According to r2SCAN + spin-orbit coupling, HfGeTe4 (space group Cmc21) (remark: The undoped crystal's own electrons and holes change the coefficient by 10 μV/K or more up to 10¹⁸ per cm³ at 600 K and up to 10¹⁹ at 900 K, and the second set's often at heavier doping and lower temperature too. Those values hang on the gap, and on giving electrons and holes the same relaxation time. r2SCAN usually makes a gap too narrow. HSE06 gives these bands a gap of 0.64 eV) has a undoped Seebeck coefficient (c, 300 K) of 204 μV/K and a undoped Seebeck coefficient (c, 600 K) of 97 μV/K.
At the r2SCAN + spin-orbit coupling level, WO3 (space group Pbcm) shows a undoped Seebeck coefficient (900 K) of -618 μV/K.